crystal; symmetry; functional; result
Li8Ta2O9; P-1; r²SCAN; "elastic constant (C24) 2.5 GPa; elastic constant (C25) 2.5 GPa; elastic constant (C26) -0.9 GPa; elastic constant (C34) -1.4 GPa; elastic constant (C35) -0.9 GPa; elastic constant (C36) -0.5 GPa"
Al11Re4; P-1, No. 2; r²SCAN; "elastic constant (C45) -2.9 GPa; elastic constant (C46) 3.9 GPa; elastic constant (C56) -11.6 GPa"
C26H32F2S2; P-1, No. 2; r2SCAN+rVV10; "elastic constant (C24) 2.2 GPa; elastic constant (C25) -0.5 GPa; elastic constant (C26) 1.0 GPa; elastic constant (C34) -0.8 GPa; elastic constant (C35) -3.5 GPa; elastic constant (C36) 1.4 GPa"
Ba2BiVO6; Cmc21; r²SCAN; "elastic constant (C11) 97.9 GPa; elastic constant (C12) 19.9 GPa; elastic constant (C13) 43.5 GPa; elastic constant (C22) 44.4 GPa; elastic constant (C23) 28.9 GPa; elastic constant (C33) 111 GPa"
caesium silver antimony chloride double perovskite; Fm-3m, No. 225; r2SCAN+rVV10; "elastic constant (C11) 55.1 GPa; elastic constant (C12) 20.8 GPa; elastic constant (C44) 10.0 GPa"
Cr8MoV2; C2/m, No. 12; r²SCAN; "elastic constant (C44) 83.1 GPa; elastic constant (C55) 77.7 GPa; elastic constant (C66) 84.9 GPa; elastic constant (C15) -19.6 GPa; elastic constant (C25) -0.5 GPa; elastic constant (C35) 15.5 GPa"
IrCo3; P63/mmc, No. 194; r²SCAN; "elastic constant (C11) 369 GPa; elastic constant (C12) 227 GPa; elastic constant (C13) 148 GPa; elastic constant (C33) 437 GPa; elastic constant (C44) 81.1 GPa"
PdNiLa2N; P4/mmm, No. 123; r²SCAN; "elastic constant (C11) 155 GPa; elastic constant (C12) 65.7 GPa; elastic constant (C13) 73.8 GPa; elastic constant (C33) 205 GPa; elastic constant (C44) 22.6 GPa; elastic constant (C66) 37.5 GPa"
ZnAgMg2Ba; I4mm, No. 107; r²SCAN; "elastic constant (C11) 47.9 GPa; elastic constant (C12) 28.9 GPa; elastic constant (C13) 30.8 GPa; elastic constant (C33) 53.7 GPa; elastic constant (C44) 19.5 GPa; elastic constant (C66) 11.0 GPa"
Zn2TiF8; C2/m; r²SCAN; "elastic constant (C11) 148 GPa; elastic constant (C12) 36.4 GPa; elastic constant (C13) 63.0 GPa; elastic constant (C22) 193 GPa; elastic constant (C23) 40.6 GPa; elastic constant (C33) 122 GPa"
Ca2CrHfO6; P21/c; r2SCAN+U; elastic constant (C46) 4.5 GPa
Ba3P3I2; Pnma; r2SCAN+rVV10; "elastic constant (C11) 54.1 GPa; elastic constant (C12) 24.6 GPa; elastic constant (C13) 17.8 GPa; elastic constant (C22) 53.4 GPa; elastic constant (C23) 15.4 GPa; elastic constant (C33) 62.4 GPa"
Ca5Zn2; C2/c; r²SCAN; elastic constant (C46) 1.3 GPa
Rb6HgS4; P63mc; r2SCAN+rVV10 and r2SCAN; "elastic constant (C11) 40.6 GPa; elastic constant (C12) 18.9 GPa; elastic constant (C13) 17.0 GPa; elastic constant (C33) 26.0 GPa; elastic constant (C44) 10.7 GPa"
LiBaGdO3; Cmcm; r²SCAN; "elastic constant (C11) 213 GPa; elastic constant (C12) 50.7 GPa; elastic constant (C13) 59.4 GPa; elastic constant (C22) 142 GPa; elastic constant (C23) 55.3 GPa; elastic constant (C33) 181 GPa"
PbPdYb; P-62m, No. 189; r²SCAN; "elastic constant (C11) 123 GPa; elastic constant (C12) 56.2 GPa; elastic constant (C13) 64.0 GPa; elastic constant (C33) 77.8 GPa; elastic constant (C44) 36.1 GPa"